Task: estimate the r²SCAN result for Na2Zn2Al (Immm).
Answer: magnetic moment 0.00 μB per formula unit

Task: estimate the r²SCAN result for TaVNi (Amm2).
Answer: magnetic moment 0.00 μB per formula unit

Q: What does r2SCAN+rVV10 give for PtSeS (F4̄3m)?
A: The magnetic moment is 0.00 μB per formula unit.

Task: estimate the r2SCAN+U result for cubic BaFeO₃.
Answer: magnetic moment 4.0 μB per formula unit

Q: What does HSE06 give for RaTiO₃ (R3m)?
A: The magnetic moment is 0.00 μB per formula unit.

Q: What does r²SCAN give for Fe3CoPtNi7 (Pmm2) (remark: another spin order may be lower)?
A: The magnetic moment is 16.66 μB per formula unit.

Task: estimate the HSE06 result for Ca4Al6O13 (I-43m).
Answer: magnetic moment 0.00 μB per formula unit

Task: estimate the r²SCAN result for RhPd₆Ag (P4/mmm).
Answer: magnetic moment 3.50 μB per formula unit

Task: estimate the OFR2 result for Rh₃Co (Pm3̄m).
Answer: magnetic moment 2.97 μB per formula unit

Task: estimate the r2SCAN+rVV10 result for Pt₂TlSb (P6̄m2).
Answer: magnetic moment 0.00 μB per formula unit

Task: estimate the r2SCAN+rVV10 result for TlGe3TaO9 (P-6c2).
Answer: magnetic moment 0.00 μB per formula unit

Task: estimate the r²SCAN result for Na₂MnVO₄ (Pc).
Answer: magnetic moment 4.0 μB per formula unit